Simulation summary

crystal & space group & functional & result \\
\hline
Cu3PSe2S2 & Pmn21 & r2SCAN+rVV10 & unit cell volume (16 atoms) 295.2 Å³ \\
WMoN2 & Imm2 & SevenNet-l3i5 (machine-learned potential) & unit cell volume 82.81 Å³; number of formula units Z 2 \\